| Crystal | Symmetry | Theory | Remark | Result |
|---|---|---|---|---|
| cubic inverse perovskite Ca3GeO | - | r2SCAN meta-GGA | has imaginary modes; without LO-TO splitting | top optical phonon 347 cm-1 |
| Ba3Au3Ga | C2/m | r2SCAN meta-GGA | - | electrons per atom (filled shells, Ba 5p) 6.0; band centre from the Fermi level (filled shells, Ba 5p) -14.23 eV; electrons per atom (filled shells, Au 5d) 9.8; band centre from the Fermi level (filled shells, Au 5d) -4.63 eV; electrons per atom (filled shells, Ga 4s) 1.6; band centre from the Fermi level (filled shells, Ga 4s) -5.88 eV |